DFT results

[r2SCAN meta-GGA] ordered V2Ge0.5Si0.5N (P-6m2): μ_0M_s = 0.032 T, Fermi-level spin polarization = 14 %
[r2SCAN with HSE06's shift] amorphous Ge20Sb46Se34 (remark: a learned potential made the glass): n at 1550 nm = 4.726
[r2SCAN with HSE06's shift] amorphous In20Ge17Te6Se57 (remark: a learned potential made the glass): n at 1550 nm = 2.806
[r2SCAN+rVV10] SiO2 on Si(001), graded model (remark: not checked against measurements): high-frequency relative permittivity ε∞ of the film normal to the interface = 2.07